DFT-PBE predicts that Ca1 Ge2 Mn2 (I4/mmm, No. 139) has a cell volume V of 175.8 Å³ and a number of formula units Z of 2. PBE+U gives F7 K1 Na2 Ni2 (I4/mmm, No. 139) a cell volume V of 320.9 Å³ and a number of atoms in the cell of 24. PET-MAD-S 1.6 (machine-learned potential) gives Ga3 In1 P4 (R3m, No. 160) a unit cell volume (hexagonal axes) of 517.6 Å³ and a number of formula units Z of 3. PBE0 gives Al1 Co1 F5 (Immm, No. 71) a volume of the conventional unit cell of 163.2 Å³, a number of formula units Z of 2 and a volume per atom of 11.66 Å³. DFT-r2SCAN predicts that MnScO3 (P63cm) has a volume of the conventional unit cell (Z = 6) of 327.0 Å³. DFT-PBEsol predicts that Al1 Cu1 Mn1 (P4/nmm, No. 129) has a cell volume V (Z = 2) of 70.01 Å³. DFT-r2SCAN predicts that N3 Ta2 Zr1 (I4/mmm, No. 139) has a volume of the conventional unit cell (12 atoms) of 133.1 Å³. DFT-HSE06 predicts that Ca1 O3 Pb1 (R3c, No. 161) has a unit cell volume (hexagonal axes, Z = 6) of 420.3 Å³. DFT-r2SCAN predicts that Al1 C2 Na1 O6 (R$\bar{3}$, No. 148) has a unit-cell volume (hexagonal axes, 30 atoms) of 290.7 Å³. optB88-vdW predicts that Nb1 P2 (C2/m, No. 12) has a unit cell volume of 196.9 Å³, a number of atoms in the cell of 12 and a volume per atom of 16.41 Å³. DFT-PBE predicts that CaTa3Mo2N4 (P21/m) has a unit cell volume (20 atoms) of 246.0 Å³. HSEsol gives Mo5 Ti3 (Fmmm, No. 69) a unit-cell volume (32 atoms) of 486.1 Å³.